DFT results

formula, space group, case, theory, remark, result, lab value
Sc₄AsPS₂, "P2/m, no. 10", -, r²SCAN, -, states at the Fermi level per eV per atom of its element (Sc 3d) 0.64; states at the Fermi level per eV per atom of its element (As 4s) 0.003; states at the Fermi level per eV per atom of its element (As 4p) 0.078; states at the Fermi level per eV per atom of its element (P 3p) 0.060; states at the Fermi level per eV per atom of its element (S 3p) 0.065, -
C₁₅H₁₂ClN₅O, "P2₁, no. 4", -, r²SCAN+rVV10, -, electron mass (along a) 2.2 m_e; electron mass (along b) 3.4 m_e, -
HgZn₃S₄, "Cm, no. 8", at 2 gigapascals, PBEsol, -, lowest optical phonon at the zone centre (negative if imaginary) 28.67 cm⁻¹, -
lead tetraborate, "Pmn2₁, no. 31", -, HSE06, -, calculated band gap 5.7 eV, -
MgMn₂Rh₂O₈, "Imm2, no. 44", start: r²SCAN, G₀W₀@r²SCAN, -, band gap by G0W0 from r2SCAN 2.03 eV; least direct gap within one spin by G0W0 from r2SCAN 2.13 eV; splitting of the conduction edge between the spins by G0W0 from r2SCAN 0.00 eV; splitting of the valence edge between the spins by G0W0 from r2SCAN 0.00 eV, -
SrPd₂SnP, "I4mm, no. 107", -, RPA@r²SCAN, -, formation energy -0.8 eV per atom, -
Na₆OsO₆, "R-3, no. 148", -, r²SCAN, -, distance to the next valence band of its spin 0.01 eV, -
YSc2Se4, Cmcm, -, r²SCAN, -, volume 23 Å³ per atom, -
cubic yttrium oxide, -, interstitial Pt atom (Ptᵢ), r²SCAN with HSE06 band edges, further charges may be stable, unpaired electrons (charge +4) 0.00; unpaired electrons (charge +3) 1; unpaired electrons (charge +2) 0.00; unpaired electrons (charge 0) 0.00; unpaired electrons (charge -2) 0.00; unpaired electrons (charge -3) 1, -
lacunar spinel GaTi₄S₈, -, -, r²SCAN, -, states at the Fermi level 0.20 per eV per atom, -
tin disulfide, "R-3m, no. 166", -, r²SCAN+rVV10, -, shear modulus 22.2 GPa; Young's modulus 55.1 GPa; Poisson ratio 0.24; density 4.34 g/cm³; hydrostatic bulk modulus 25.0 GPa; universal anisotropy index 6.1, "SnS2 (P-3m1): density 4.5 g/cm³ (288 to 298 K), bulk modulus 27.9 GPa"
MgZn₃Te₄(110) surface, "I-42m, no. 121", -, r²SCAN+rVV10, -, surface energy 0.4 J/m², -
Pd₈Al₂Sn, "Immm, no. 71", -, r²SCAN, -, resistivity times mean free path along worst axis 15.5 ×10⁻¹⁶ Ω m², -
Rb3Pb2NiF9, P-3m1, -, r²SCAN+U, -, "electrons per atom (filled shells, Rb 4p) 6.0; band centre from the valence band top (filled shells, Rb 4p) -9.88 eV; electrons per atom (filled shells, Pb 6s) 1.8; band centre from the valence band top (filled shells, Pb 6s) -5.14 eV; electrons per atom (filled shells, Pb 6p) 0.7; band centre from the valence band top (filled shells, Pb 6p) -4.34 eV", -
Rb₂LiCl₃, "Cmcm, no. 63", -, r²SCAN+rVV10, -, volume 27 Å³ per atom, -
Ca₆Sb₂AsP, "P2₁/c, no. 14", "O-for-P substitution (O_P), at the chemical potential limit most favorable to the defect", r²SCAN+rVV10 with HSE06 band edges, further charges may be stable, formation energy with Fermi level in mid gap 1.52 eV, -